Simulation summary

Compound  Symmetry  Case  Theory  Remark  Result
cubic tin fluoride (SnF<sub>4</sub>)  I-43m, No. 217  -  HSE06+BSE  -  binding energy E<sub>b</sub> of the lowest-energy direct exciton 1.405 eV; photon energy of the first optically allowed exciton resonance 4.102 eV; refractive index at 589 nm including excitonic effects 1.606
monoclinic MnTe<sub>2</sub>S<sub>6</sub>  C2/m, No. 12  ultrathin sheet, 1 layer  DFT-LDA  -  maximum local spin moment 2.700 Bohr magnetons
orthorhombic lithium ytterbium niobium oxide (Li<sub>2</sub>YbNb<sub>2</sub>O<sub>7</sub>)  Imm2, No. 44  -  DFT (r2SCAN)  -  volume 11.7 Å³ per atom
CuAlO<sub>2</sub>(10-10) [P6<sub>3</sub>/mmc] covered by BaO(100) [Fm-3m]  -  -  r²SCAN+rVV10 with HSE06 band edges  -  valence-band edge of BaO above that of CuAlO<sub>2</sub> 0.70 eV; conduction-band edge of BaO above that of CuAlO<sub>2</sub> 0.42 eV
tetragonal intermetallic BaAu<sub>2</sub>Al<sub>2</sub>  I4/mmm, No. 139  -  DFT (r2SCAN)  -  ⟨V<sub>Bader</sub>⟩(Ba) 26.1 Å³; ⟨V<sub>Bader</sub>⟩(Au) 30.9 Å³; ⟨V<sub>Bader</sub>⟩(Al) 14.8 Å³
NiSi(001) [Pnma] on top of CdCl<sub>2</sub>(0001) [R-3m]  -  -  r²SCAN+rVV10  this method failed a lab check: work of separation  work of separation (WoS) 0.350 J/m²
In4GeO8  C2/m  -  MACE-MPA-0 (machine-learned potential)  -  volume 14.1 Å³ per atom
Sc10Ge3Te3  P-62m  -  DFT (r2SCAN)  -  orbital-resolved DOS at E<sub>F</sub> for Sc 3d (eV⁻¹ per Sc atom) 0.73; orbital-resolved DOS at E<sub>F</sub> for Ge 4s (eV⁻¹ per Ge atom) 0.004; orbital-resolved DOS at E<sub>F</sub> for Ge 4p (eV⁻¹ per Ge atom) 0.072; orbital-resolved DOS at E<sub>F</sub> for Te 5s (eV⁻¹ per Te atom) 0.008; orbital-resolved DOS at E<sub>F</sub> for Te 5p (eV⁻¹ per Te atom) 0.044
tetragonal Ag<sub>3</sub>SiTe<sub>4</sub>  I-42m, No. 121  -  DFT (r2SCAN)  -  lattice constant a 6.243 angstrom; cell parameter along the c axis 12.53 angstrom
hexagonal La<sub>5</sub>Ge<sub>3</sub>P  P6<sub>3</sub>/mcm, No. 193  -  DFT (r2SCAN)  -  free-carrier plasma frequency 0.47 eV; root mean square (RMS) electron velocity on the Fermi surface 2.51 ×10⁵ m/s; interconnect figure of merit ρλ 593 ×10⁻¹⁶ Ω m²; ω<sub>p</sub>,min 0.37 eV; maximum Drude plasma frequency 0.62 eV; ρ × λ (best axis) 377 ×10⁻¹⁶ Ω m²
monoclinic lithium aluminum chromium oxide (Li<sub>4</sub>AlCr<sub>3</sub>O<sub>8</sub>)  P2/m, No. 10  -  hybrid DFT (HSE06)  -  maximum absolute local magnetic moment on Cr (atomic-sphere integration) 2.44 Bohr magnetons
tetragonal Sc<sub>2</sub>SiO<sub>5</sub>  I4<sub>1</sub>/amd, No. 141  conduction-band electrons  HSE06 + spin-orbit coupling  -  Seebeck coefficient (1e+18 cm⁻³ doping, 600 K) -548 μV/K; Seebeck coefficient (1e+19 cm⁻³ doping, 600 K) -351 μV/K; Seebeck coefficient (1e+20 cm⁻³ doping, 600 K) -167 μV/K; Seebeck coefficient (1e+21 cm⁻³ doping, 600 K) -48 μV/K